Within LDA, HfSnSi2O8 (I-4m2, no. 119) is found to have a unit cell volume of 251.9 Å³ and a number of atoms in the cell of 24.
Cu2CdSnTe4 (I-42m, no. 121) was studied in PBEsol, where its unit cell volume equals 471.9 Å³, its number of formula units Z equals 2 and its volume per atom equals 29.50 Å³.
Cu2AuBeZn (I4mm, no. 107) was studied in r2SCAN, where its unit cell volume (10 atoms) equals 123.9 Å³.
AcMg2TaN4 (Pmn21) was studied in r2SCAN, where its unit cell volume (16 atoms) equals 246.7 Å³.
Within r²SCAN+D3(BJ), Au2Zn3 (P-3m1, no. 164) is found to have a unit cell volume of 84.28 Å³ and a number of atoms in the cell of 5.
BaAuGa2Si (I4mm, no. 107) was studied in r2SCAN, where its unit cell volume (10 atoms) equals 219.6 Å³.
BeCd2ZnTe4 (R3m) was studied in HSE06, where its unit cell volume (hexagonal axes, Z = 3) equals 728.9 Å³.
Within r2SCAN, Sn5Pb4Si (R3m, no. 160) is found to have a unit cell volume (hexagonal axes) of 1085 Å³ and a number of formula units Z of 3.
Within PBEsol, V2MnCo (P4/mmm, no. 123) is found to have a unit cell volume of 46.45 Å³ and a number of formula units Z of 1.
Ag21AlSn2 (Immm, no. 71) was studied in PBEsol, where its unit cell volume (Z = 2) equals 817.1 Å³.
Within r2SCAN, Na2CaHfTe4 (P2/m) is found to have a unit cell volume (Z = 1) of 244.7 Å³ and a volume per atom of 30.59 Å³.
Within r²SCAN+rVV10, Bi2HfO4S (Pc, no. 7) is found to have a unit cell volume (Z = 6) of 732.5 Å³.
RbSeO4 (P-1, no. 2) was studied in PBEsol, where its unit cell volume equals 225.4 Å³, its number of atoms in the cell equals 12 and its volume per atom equals 18.79 Å³.
Within r2SCAN, ScAuGa (Imm2, no. 44) is found to have a unit cell volume (Z = 4) of 220.2 Å³ and a volume per atom of 18.35 Å³.
CaY2ZrO6 (R3, no. 146) was studied in r2SCAN, where its unit cell volume (hexagonal axes, Z = 3) equals 418.8 Å³ and its volume per atom equals 13.96 Å³.
Within SevenNet-l3i5 (machine-learned potential), Zn2SSe (R3m, no. 160) is found to have a unit cell volume (hexagonal axes) of 263.0 Å³, a number of formula units Z of 3 and a volume per atom of 21.92 Å³.
Within r²SCAN+rVV10, La3Ni2Cu3 (Cmcm, no. 63) is found to have a unit cell volume (32 atoms) of 665.6 Å³.
Ba2SrCaS4 (Cmmm, no. 65) was studied in PET-OMat-S+D3(BJ) (machine-learned potential), where its unit cell volume equals 463.5 Å³ and its number of atoms in the cell equals 16.
Within r2SCAN, TiPtZn2 (P21/m, no. 11) is found to have a unit cell volume of 118.4 Å³ and a number of formula units Z of 2.
Within optB88-vdW, LaTaAs (P4/nmm, no. 129) is found to have a unit cell volume (6 atoms) of 139.8 Å³.
Within r²SCAN+rVV10, TaMoV2C2 (Pm, no. 6) is found to have a unit cell volume (6 atoms) of 71.38 Å³ and a volume per atom of 11.90 Å³.
CaMnSi (P4/nmm) was studied in PBE, where its unit cell volume equals 120.4 Å³ and its number of formula units Z equals 2.
Within PET-OMat-S+D3(BJ) (machine-learned potential), rock-salt MgSe is found to have a unit cell volume of 159.6 Å³ and a number of formula units Z of 4.
Ce3ONSe2 (C2/m) was studied in r2SCAN, where its unit cell volume (28 atoms) equals 637.6 Å³.